Simulation summary

We ran optB88-vdW on TiNb3S4Se4 [P3m1, No. 156] and found that its total magnetic moment per formula unit is 0.00 μB.
We ran r2SCAN on Sc7Pd40Sn8Si [I4/mmm] and found that its total magnetic moment per formula unit is 0.00 μB.
We ran r2SCAN on CoPd5Sb3 [Amm2, No. 38] and found that its total magnetic moment per formula unit is 0.00 μB.
We ran r2SCAN on NiPt3B [C2/m, No. 12] and found that its total magnetic moment per formula unit is 0.00 μB.
We ran r2SCAN on TlBaCuS3 [Cmcm, No. 63] and found that its total magnetic moment per formula unit is 0.00 μB.
When PtTe2 [P-3m1] is calculated with vdW-DF-cx, the total magnetic moment per formula unit is 0.00 μB.
When PbMnGe2Cl8 [P-1] is calculated with r²SCAN+U+rVV10, the total magnetic moment per formula unit is 0.00 μB.
When SrTiO3 [R3c, No. 161] is calculated with r2SCAN, the total magnetic moment per formula unit is 0.00 μB.
When RbNa3Pt2C4 [P2_1/m, No. 11] is calculated with r²SCAN+rVV10, the total magnetic moment per formula unit is 0.00 μB.
We ran r2SCAN on NaTiNbSe4 [Cm] and found that its total magnetic moment per formula unit is 0.00 μB.
We ran r²SCAN+rVV10 on ZnInGaS4 [P2_1/m, No. 11] and found that its total magnetic moment per formula unit is 0.00 μB.
We ran r2SCAN on NaMgZnAlS4 [P-42c, No. 112] and found that its total magnetic moment per formula unit is 0.00 μB.
When MnZn2N3 [Cmc2_1, No. 36] is calculated with r2SCAN (remark: not the ground state), the total magnetic moment per formula unit is 2.00 μB.
We ran r²SCANh on Ag16InB15O32 [P1, No. 1] and found that its total magnetic moment per formula unit is 0.00 μB.
When CsUO3I [Cmcm, No. 63] is calculated with r2SCAN, the total magnetic moment per formula unit is 0.00 μB.
When Fe9Ga7O24 [P1, No. 1] is calculated with r2SCAN, the total magnetic moment per formula unit is 5.00 μB.
When KTi2O3 [P-3m1] is calculated with PBEsol, the total magnetic moment per formula unit is 0.00 μB.
We ran r2SCAN on PbZnTeO6 [P321, No. 150] and found that its total magnetic moment per formula unit is 0.00 μB.
When Lu2CrFeO6 [P2_1/c, No. 14] is calculated with PBE+U (remark: another spin order may be lower), the total magnetic moment per formula unit is 2.0 μB.
We ran r²SCAN+rVV10 on Ag2HgSiTe4 [P-42m, No. 111] and found that its total magnetic moment per formula unit is 0.00 μB.
We ran PBE on spinel ZnFe2O4 and found that its total magnetic moment per formula unit is 0.00 μB.
We ran rev-vdW-DF2 on Cs2SiAs2 [Ibam] and found that its total magnetic moment per formula unit is 0.00 μB.
We ran r2SCAN on Cu11Zn3GeS15 [P31m] and found that its total magnetic moment per formula unit is 0.00 μB.
We ran r2SCAN on Fe4Ni4C [I4/mmm, No. 139] and found that its total magnetic moment per formula unit is 13.39 μB.
When K2Ti5C3O4 [R-3m, No. 166] is calculated with r2SCAN, the total magnetic moment per formula unit is 0.00 μB.
We ran r²SCAN+rVV10 on Ta3MoS8 [Cm, No. 8] and found that its total magnetic moment per formula unit is 0.00 μB.
When Sr2ZnSbP [Cmc2_1, No. 36] is calculated with r²SCAN+rVV10, the total magnetic moment per formula unit is 0.00 μB.
We ran r2SCAN on Rb2EuNb2O7 [I4/mmm] and found that its total magnetic moment per formula unit is 0.00 μB.
When LaCu4Zn [Cmmm, No. 65] is calculated with r2SCAN, the total magnetic moment per formula unit is 0.00 μB.
When MoCoCu2 [P4/mmm, No. 123] is calculated with MS1 (remark: another spin order may be lower), the total magnetic moment per formula unit is 1.58 μB.
When ScCoSi2 [P6_3/mmc, No. 194] is calculated with r2SCAN, the total magnetic moment per formula unit is 0.00 μB.
When Li3SbO4 [P2/c] is calculated with PBE, the total magnetic moment per formula unit is 0.00 μB.